{"compound": "O₆Si₂Ti", "space_group": "Pbca, No. 61", "method": "DFT-r2SCAN", "crystallographic density D_x [g/cm^3]": 3.19, "cohesive energy per atom [eV/atom]": 6.55}
{"compound": "GdTe3", "space_group": "Cmcm", "method": "r2SCAN+rVV10", "crystallographic density D_x [g/cm^3]": 7.40}
{"compound": "Ag₆Au₅", "space_group": "C2/m, No. 12", "method": "r2SCAN+rVV10", "crystallographic density D_x [g/cm^3]": 13.91, "energy relative to competing phases [meV per atom]": 70, "cohesive energy per atom [eV/atom]": 3.47, "electronic density of states at the Fermi level N(E_F) [per eV per atom]": 0.26}
{"compound": "BaGe₂Rh₂", "space_group": "I4/mmm, No. 139", "method": "DFT-r2SCAN", "crystallographic density D_x [g/cm^3]": 7.58, "energy relative to competing phases [meV per atom]": -102, "cohesive energy per atom [eV/atom]": 4.96, "electronic density of states at the Fermi level N(E_F) [per eV per atom]": 0.22}
{"compound": "amorphous (HfO₂)₀.₈₀₂(Y₂O₃)₀.₁₉₈", "method": "r2SCAN+rVV10", "remark": "a learned potential made the glass", "dens. [g/cm^3]": 8.119, "Young's modulus E [GPa]": 144.346, "mean cation coordination number": 6.463, "average distance between bonded atoms [angstrom]": 2.177, "energy of formation [eV/atom]": -3.793}
{"compound": "Ga₃PtRh₂Sc₃", "space_group": "P6̄2m, No. 189", "method": "DFT-r2SCAN", "remark": "elastically unstable", "crystallographic density D_x [g/cm^3]": 8.10}
{"compound": "Au₂O₅Pt", "space_group": "P2₁/c, No. 14", "method": "DFT-r2SCAN", "crystallographic density D_x [g/cm^3]": 11.14, "energy relative to competing phases [meV per atom]": 120, "cohesive energy per atom [eV/atom]": 3.55}
{"compound": "Ti3Pd", "space_group": "Pm-3n", "method": "DFT-r2SCAN", "crystallographic density D_x [g/cm^3]": 6.43, "energy relative to competing phases [meV per atom]": -5, "cohesive energy per atom [eV/atom]": 4.87, "electronic density of states at the Fermi level N(E_F) [per eV per atom]": 0.85}
{"compound": "BO₄Sb", "space_group": "I4₁/amd, No. 141", "method": "DFT-r2SCAN", "crystallographic density D_x [g/cm^3]": 6.06, "energy relative to competing phases [meV per atom]": 91, "cohesive energy per atom [eV/atom]": 5.14}
{"compound": "melt-quenched amorphous In15.4Sn13.7W5.1O65.8", "method": "r2SCAN+rVV10", "remark": "a learned potential made the glass", "mass density ρ_m [g/cm^3]": 6.78}
{"compound": "TaCr2", "space_group": "Fd-3m", "measured": "TaCr2 (C14, P63/mmc): density 11.2 g/cm³", "method": "r2SCAN+rVV10", "crystallographic density D_x [g/cm^3]": 11.64, "energy relative to competing phases [meV per atom]": 44, "cohesive energy per atom [eV/atom]": 5.24, "electronic density of states at the Fermi level N(E_F) [per eV per atom]": 0.81}
{"compound": "CrFeMgO₄", "space_group": "Imma, No. 74", "method": "DFT-r2SCAN", "crystallographic density D_x [g/cm^3]": 4.42, "energy relative to competing phases [meV per atom]": 36, "cohesive energy per atom [eV/atom]": 5.35}